RuPtS$_4$ (Cmmm, no. 65) by PET-OMat-S (machine-learned potential) => unit cell volume (12 atoms) 218.9 Å³